DFT results

We ran EAM (force field) on tetragonal Au8 Ni1 Pt1 in P4/m and found that its transverse speed of sound in a polycrystal is 1.302 km/s and its elastic Debye temperature is 173.6 K.
When orthorhombic F2 Lu1 S2 Sc1 in Imma is calculated with SevenNet-0+D3(BJ) (machine-learned potential), the transverse speed of sound in a polycrystal is 2.668 km/s and the elastic Debye temperature is 366.8 K.
We ran PBEsol on tetragonal Ga1 Na1 O4 V1 in I-4 and found that its transverse speed of sound in a polycrystal is 2.199 km/s and its elastic Debye temperature is 297.3 K.
When triclinic B2 Ba2 Ca1 S1 Se5 in P1 is calculated with PET-OMAD-S (machine-learned potential), the transverse speed of sound in a polycrystal is 1.845 km/s and the elastic Debye temperature is 207.6 K.
When monoclinic ordered SrMgAuSi0.5Ge1.5 in C2 is calculated with PET-OMat-S (machine-learned potential), the transverse speed of sound in a polycrystal is 2.357 km/s and the elastic Debye temperature is 278.6 K.
When tetragonal N1 Sc2 V1 Zn1 in P4/mmm is calculated with PBEsol, the transverse speed of sound in a polycrystal is 4.304 km/s and the elastic Debye temperature is 576.7 K.
When triclinic Cu1 Ga1 Hg2 S1 Te3 in P1 is calculated with PET-OMat-S (machine-learned potential), the transverse speed of sound in a polycrystal is 1.659 km/s and the elastic Debye temperature is 178.6 K.
When monoclinic Br3 Cl1 K1 Pd1 Tl1 in Pm is calculated with PBEsol, the transverse speed of sound in a polycrystal is 1.279 km/s and the elastic Debye temperature is 133.6 K.
When monoclinic Cs4 H12 Ni2 Pd1 Pt1 in C2/m is calculated with PET-OMat-S (machine-learned potential), the transverse speed of sound in a polycrystal is 1.563 km/s and the elastic Debye temperature is 200.6 K.
When monoclinic Br3 Hg3 N1 in Pm is calculated with PBEsol, the transverse speed of sound in a polycrystal is 0.908 km/s and the elastic Debye temperature is 102.8 K.
When trigonal Ge1 In1 La1 Si1 in P3m1 is calculated with MACE-MPA-0 (machine-learned potential), the transverse speed of sound in a polycrystal is 1.898 km/s and the elastic Debye temperature is 218.5 K.
When Rb4Al3GaSi2Ge2 in Imm2 is calculated with PBEsol, the transverse speed of sound in a polycrystal is 2.646 km/s and the elastic Debye temperature is 281.0 K.
When orthorhombic Cu1 Ir1 Mo1 W1 in Pmmm is calculated with PBEsol, the transverse speed of sound in a polycrystal is 2.644 km/s and the elastic Debye temperature is 365.7 K.
We ran PET-OMat-S (machine-learned potential) on monoclinic Ag1 As1 Au1 Ba2 P1 in Cm and found that its transverse speed of sound in a polycrystal is 2.052 km/s and its elastic Debye temperature is 225.1 K.
When orthorhombic Hf2 Si1 in Pnma is calculated with r2SCAN, the transverse speed of sound in a polycrystal is 2.302 km/s and the elastic Debye temperature is 287.5 K.
When rhombohedral ordered Ga0.25Al0.75As0.75Sb0.25 in R3m is calculated with PBEsol, the transverse speed of sound in a polycrystal is 2.941 km/s and the elastic Debye temperature is 336.3 K.